{"compound": "cubic dysprosium oxide", "system": "XPS O 1s signal, reference: IrO2, in space group 136", "method": "r2SCAN meta-GGA", "core-level-to-VBM binding energy difference [eV]": 527.46, "core-level binding energy shift [eV]": -2.54, "initial-state BE shift [eV]": -4.22, "relaxation contribution to the binding energy shift [eV]": 1.69}
{"compound": "wolframite-type scandium tantalate", "system": "XPS Sc 2p signal, reference: scandium, in space group 194", "method": "r2SCAN meta-GGA", "core-level-to-VBM binding energy difference [eV]": 398.71, "core-level binding energy shift [eV]": 0.41, "initial-state BE shift [eV]": -2.23, "relaxation contribution to the binding energy shift [eV]": 2.64}
{"compound": "hexagonal AgAsBa", "space_group": "P6₃/mmc", "system": "XPS Ba 3d5/2 signal", "method": "HSE06 hybrid DFT", "core-level-to-VBM binding energy difference [eV]": 776.07}